Within r2SCAN meta-GGA, non-crystalline ZrIrSiB (atomic ratio Zr:Ir:Si:B = 56:14:5:25) (remark: a learned potential made the glass; this method failed its lab check) is found to have a total thermal conductivity at 300 K of 3.96 W/(m K), an electronic thermal conductivity at 300 K of 3.49 W/(m K) and a vibrational thermal conductivity at 300 K of 0.47 W/(m K).
Within r2SCAN meta-GGA, amorphous Hf58Cu42 (remark: a learned potential made the glass; this method failed its lab check) is found to have a total thermal conductivity at 300 K of 4.38 W/(m K), an electronic thermal conductivity at 300 K of 3.94 W/(m K) and a vibrational thermal conductivity at 300 K of 0.44 W/(m K).
non-crystalline Ni5W2B3 was studied in r2SCAN meta-GGA (remark: a learned potential made the glass; this method failed its lab check), where its total thermal conductivity at 300 K equals 5.05 W/(m K), its electronic thermal conductivity at 300 K equals 4.43 W/(m K) and its vibrational thermal conductivity at 300 K equals 0.62 W/(m K).